Computed values

* Ca2PdZn4Si3 (space group P-4m2), Ga on the Zn site (site 3 of 3), on 1 of 12 sublattice sites: HSE06 substitution energy E_sub -0.36 eV
* In2Ge2O7 (space group Fd-3m), Mg on the In site: r²SCAN with HSE06 band edges (remark: further charges may be stable) E(1-/0) - E_VBM 0.95 eV, E_CBM - E(1-/0) 2.14 eV
* CaZnSn (space group P63/mmc): r²SCAN + spin-orbit coupling (remark: The undoped crystal's own electrons and holes change the coefficient by 10 μV/K or more up to 10²⁰ per cm³ at 300 K, up to 10²⁰ at 600 K and up to 10²⁰ at 900 K, and the second set's often at heavier doping and lower temperature too. Those values, of which some even have their sign reversed, hang on the overlap, and on giving electrons and holes the same relaxation time. r2SCAN can close a real gap. HSE06 gives these bands no gap) intrinsic σ/τ along the a axis at 300 K 64 ×10¹⁸ per Ω m s, intrinsic σ/τ along the a axis at 600 K 65 ×10¹⁸ per Ω m s, intrinsic σ/τ along the a axis at 900 K 69 ×10¹⁸ per Ω m s, c-axis electrical conductivity per relaxation time σ/τ of the undoped material at 300 K 12 ×10¹⁸ per Ω m s, c-axis electrical conductivity per relaxation time σ/τ of the undoped material at 600 K 16 ×10¹⁸ per Ω m s, c-axis electrical conductivity per relaxation time σ/τ of the undoped material at 900 K 23 ×10¹⁸ per Ω m s
* Ba2LaRu0.75Bi0.25O6 (space group P-1), random solid solution: r2SCAN atomic volume 16.0 Å³ per atom
* ErAgPb (space group P-62m): r2SCAN rms vibrational amplitude of erbium along a single axis at T = 298 K 0.101 Å, rms vibrational amplitude of silver along a single axis at T = 298 K 0.135 Å, rms vibrational amplitude of lead along a single axis at T = 298 K 0.105 Å
* Na2MnTiS4 (space group P2/m): r2SCAN vibrational free energy at 50 K 35 meV/atom, vibrational free energy at 100 K 33 meV/atom, vibrational free energy at 200 K 17 meV/atom, vibrational free energy at 298 K -9 meV/atom, vibrational free energy at 600 K -130 meV/atom, vibrational free energy at 1000 K -351 meV/atom
* Pb2HgCl4 (space group C2/m): r²SCAN+rVV10 energy above the hull (EAH) 136 meV/atom, E_coh 2.86 eV per atom, ρ 5.30 g/cm3, ΔE_f with SOC -1.020 eV per atom
* cubic K2Pt(110) on a rhombohedral B6P(10-11) substrate: r²SCAN+rVV10 minimum interfacial distance 2.21 Å, potential step due to the interface dipole -3.73 eV